Calculated properties

We ran DFT-r2SCAN on ZrSiO4 (P2) and found that its volume of the conventional unit cell (18 atoms) is 338.8 Å³ and its volume per atom is 18.82 Å³.

When monoclinic Mn₂Ta₂O₇ (#12) is calculated with DFT-r2SCAN (remark: not the ground state), the volume of the conventional unit cell is 312.1 Å³, the number of formula units Z is 2 and the volume per atom is 14.18 Å³.

When monoclinic MgHg₂Te₃ (#9) is calculated with DFT-r2SCAN, the volume of the conventional unit cell is 835.7 Å³ and the number of formula units Z is 4.

When tetragonal MgZnTe₂ (#122) is calculated with r2SCAN+rVV10, the volume of the conventional unit cell (16 atoms) is 491.2 Å³ and the volume per atom is 30.70 Å³.

We ran MACE-MPA-0 (machine-learned potential) on triclinic La₅YNi₄Au₄ (#2) and found that its volume of the conventional unit cell is 335.0 Å³ and its number of formula units Z is 1.

When orthorhombic HfZrMn₂Fe₂P₄ (#21) is calculated with MACE-MPA-0 (machine-learned potential), the volume of the conventional unit cell is 255.6 Å³ and the number of formula units Z is 2.

We ran Vashishta (force field) on hexagonal SiC (#186) and found that its volume of the conventional unit cell is 329.9 Å³, its number of formula units Z is 16 and its volume per atom is 10.31 Å³.

We ran r2SCAN+rVV10 on hexagonal AlB₅N₆ (#189) and found that its volume of the conventional unit cell (12 atoms) is 113.9 Å³.

We ran DFT-PBEsol on rhombohedral IrAlF₆ (#148) and found that its volume of the conventional unit cell (hexagonal axes) is 274.4 Å³, its number of formula units Z is 3 and its volume per atom is 11.43 Å³.

We ran SevenNet-l3i5 (machine-learned potential) on orthorhombic Ir₂Si (#62) and found that its volume of the conventional unit cell (Z = 4) is 165.5 Å³.

When xenotime HoPO₄ is calculated with revTPSS, the volume of the conventional unit cell (Z = 4) is 285.1 Å³.

When AgMg3Zn2 (Amm2) is calculated with MACE-MPA-0 (machine-learned potential), the volume of the conventional unit cell is 219.4 Å³ and the number of formula units Z is 2.